Simulation summary

Q: What does DFT-PBEsol give for AgSi2As3 in Cc?
A: The unit cell volume is 528.1 Å³ and the number of atoms in the cell is 24.

Q: What does DFT-r2SCAN give for LiMgH3 in C2/m?
A: The volume of the unit cell (Z = 4) is 203.2 Å³.

Q: What does DFT-HSE06 give for TiNb2WCo2 in I4mm?
A: The volume of the conventional unit cell is 350.5 Å³ and the number of formula units Z is 4.

Q: What does DFT-r2SCAN give for Sr2LaF8 in Immm?
A: The conventional cell volume is 305.6 Å³ and the number of formula units Z is 2.

Q: What does PET-OMAD-S+D3(BJ) (machine-learned potential) give for InHF2 in P4/mmm?
A: The unit cell volume is 64.73 Å³ and the number of atoms in the cell is 4.

Q: What does r²SCAN+rVV10 give for La6Sn2SbSe3 in C2/m?
A: The volume of the conventional unit cell is 764.6 Å³ and the number of formula units Z is 2.

Task: estimate the r²SCAN+rVV10 result for Sr2SnS3 in Immm.
Answer: conventional cell volume (12 atoms) 316.9 Å³ and volume per atom 26.41 Å³

Task: estimate the MACE-MPA-0+D3(BJ) (machine-learned potential) result for MgSnO2 in P4mm.
Answer: unit cell volume (4 atoms) 68.53 Å³